Calculated properties

Task: estimate the Boltzmann equation in PET-MAD, on a structure that the potential relaxed and DFT didn't result for Ga3AsS3 (Pmm2) (temperature: 300).
Answer: κ<sub>C</sub>/(κ<sub>P</sub> + κ<sub>C</sub>) at 300 K (phonon BTE, ML potential) 1 %, proportion of heat-carrying phonon scattering due to 4-phonon interactions at 300 K (Peierls-Boltzmann equation, machine-learning force field) 11 % and MFP below which phonons contribute 50% of κ<sub>lat</sub> at 300 K (ML potential, BTE) 96.0 nm

Task: estimate the Boltzmann equation in PET-MAD, on a structure that the potential relaxed and DFT didn't result for KNOZn<sub>2</sub> (P3m1) (temperature: 300).
Answer: κ<sub>C</sub>/(κ<sub>P</sub> + κ<sub>C</sub>) at 300 K (phonon BTE, ML potential) 2 %, proportion of heat-carrying phonon scattering due to 4-phonon interactions at 300 K (Peierls-Boltzmann equation, machine-learning force field) 8 % and MFP below which phonons contribute 50% of κ<sub>lat</sub> at 300 K (ML potential, BTE) 14.4 nm